Simulation summary

DFT (r2SCAN) gives Sc2Co3Si in P63/mmc (remark: With all its spins parallel, the crystal lies 6.2 meV per spin above this order in r2SCAN, which is far more than in the model. So its spins don't follow the model, and none of these values can be relied on) a Curie–Weiss temperature of 1050 K.

DFT (r2SCAN) gives Ba24Sr5 in Cm a per-atom electron population of the occupied Ba(5p) states of 6.0 and an occupied Ba 5p band center relative to the Fermi level of -14.72 eV.

DFT (r2SCAN) gives EuIrTlH6 in F-43m a density of states effective mass for electrons of 0.61 m₀, an effective DOS N_c (T = 300 K) of 1.2e+19 cm⁻³, an energy separation to the next conduction band of the same spin of 2.34 eV, a separation between the spin-up and spin-down conduction band minima of 0.18 eV, a spacing between the uppermost valence band and the next one of like spin of 0.00 eV and an energy offset to the valence-band maximum of the other spin channel of 1.36 eV.

RS-DDH gives AgAlP2Se5S in P1 a calculated E_g (direct) of 2.500 eV.

r2SCAN+rVV10 predicts that amorphous Hf79Al21 oxide (remark: a learned potential made the glass) has a density of 8.353 g/cm3, a modulus of elasticity of 150.412 GPa, a mean cation coordination number of 6.019, a mean bond distance of 2.061 Å and a ΔE_form of -3.619 eV/atom.

DFT (r2SCAN) gives YRuAl4 in Pmma a per-atom electron population of the occupied Y(4d) states of 2.1, an occupied Y 4d band center relative to the Fermi level of -2.24 eV, a per-atom electron population of the occupied Ru(4d) states of 7.7, an occupied Ru 4d band center relative to the Fermi level of -2.56 eV, a per-atom electron population of the occupied Al(3p) states of 2.1 and an occupied Al 3p band center relative to the Fermi level of -3.27 eV.

DFT (r2SCAN) gives a (10-10)-oriented surface of V2P (divanadium phosphide) in P-62m an E_vac − E_F of 4.34 eV.

DFT (PBEsol) gives VNbW2C2 in Pm a lowest zone-center optical phonon frequency (negative if imaginary) of 141.7 cm⁻¹, a λ_e-ph of 0.317 and an electron MFP at 300 K of 8.935 nm.

r2SCAN+U gives BiCoO(PO4) in P21/c an energy above the convex hull of 0.0 meV per atom, a density of 6.13 g/cm3 and a formation energy with SOC of -1.906 eV/atom.

DFT (PBEsol) predicts that Ti2TaVC2 in Cm has a volume of 12.5 Å^3/atom.

DFT (r2SCAN) predicts that KSbTeO6 in P312 has an O quadrupolar coupling magnitude of 6.81 MHz and a highest pure quadrupole resonance frequency of oxygen of 1.84 MHz.

hybrid DFT (HSE06) gives BaNiRu2O8 in C2/m a calculated electronic band gap of 2.14 eV.

DFT (PBEsol) gives ordered NaCl0.75Br0.25 in Pm-3m a heat of formation of -1.80 eV/atom.

r2SCAN + spin-orbit coupling gives RhPt9Cu2 in P4/mmm a Cu orbital moment for magnetization along the c axis of -0.010 μ_B and a local orbital moment on Cu for spin quantisation along the a axis of -0.007 μ_B.

DFT (r2SCAN) predicts that Al3Np(BO3)4 in C2 has a volume of 9.2 Å^3/atom.

HSE06 + spin-orbit coupling gives electrons in beta-Ca2SiO4 in P21/c an absolute Seebeck coefficient S(T = 900 K) at doping level N = 1e+18 cm⁻³ of -541 uV/K, an absolute Seebeck coefficient S(T = 900 K) at doping level N = 1e+19 cm⁻³ of -344 uV/K and an absolute Seebeck coefficient S(T = 900 K) at doping level N = 1e+20 cm⁻³ of -161 uV/K.